First-principles data

Crystal & Symmetry & Method & Result \\
\hline
Ag3(AsO4)2 & P21/c & r2SCAN & elastic constant C$_{46}$ 7.5 GPa \\
CsRbSe$_{5}$ & No. 8 & r²SCAN+rVV10 & elastic constant C$_{11}$ 35.7 GPa; elastic constant C$_{12}$ 19.1 GPa; elastic constant C$_{13}$ 14.2 GPa; elastic constant C$_{22}$ 33.0 GPa; elastic constant C$_{23}$ 11.0 GPa; elastic constant C$_{33}$ 29.5 GPa \\
Ti$_{5}$Zn$_{2}$Al & No. 139 & r2SCAN & elastic constant C$_{11}$ 166 GPa; elastic constant C$_{12}$ 89.3 GPa; elastic constant C$_{13}$ 89.6 GPa; elastic constant C$_{33}$ 155 GPa; elastic constant C$_{44}$ 105 GPa; elastic constant C$_{66}$ 87.5 GPa \\
Cr$_{2}$MnFeN & No. 123 & r2SCAN & elastic constant C$_{11}$ 305 GPa; elastic constant C$_{12}$ 83.9 GPa; elastic constant C$_{13}$ 48.2 GPa; elastic constant C$_{33}$ 279 GPa; elastic constant C$_{44}$ 91.7 GPa; elastic constant C$_{66}$ 127 GPa \\